First-principles data

SrLa2Ni (R3m, #160) by r2SCAN => formation enthalpy -0.09 eV atom⁻¹
AgBC4N4 (P-43m, #215) by BLYP => formation enthalpy 0.08 eV atom⁻¹
Hf3Ru2Ni (P4/mmm, #123) by PBEsol => formation enthalpy -0.62 eV atom⁻¹
AlSi3N5 (P21, #4) by r2SCAN => formation enthalpy -1.27 eV atom⁻¹
CaIn(BO3)2 (R-3, #148) by r2SCAN => formation enthalpy -2.42 eV atom⁻¹
ordered Sr0.5Ca0.5Au (Pmma, #51) by r2SCAN => formation enthalpy -0.82 eV atom⁻¹
Y2CTe (R3m, #160) by r2SCAN => formation enthalpy -1.04 eV atom⁻¹
Ti6C5 (C2/m, #12) by r2SCAN => formation enthalpy -0.99 eV atom⁻¹
K4Be4AsP3 (Imm2) by r2SCAN => formation enthalpy -0.55 eV atom⁻¹
Cu3Ni (Pmm2) by LDA (remark: doubtful: it includes the strain energy of another functional's geometry) => formation enthalpy 0.03 eV atom⁻¹
Y8Bi3Sb3 (C2, #5) by r2SCAN+rVV10 => formation enthalpy -1.08 eV atom⁻¹
NaB(OH)4 (P21/c, #14) by r2SCAN+rVV10 => formation enthalpy -1.65 eV atom⁻¹; vs measured: NaB(OH)4 (P-1): formation enthalpy = -378 kcal/mol (298 K)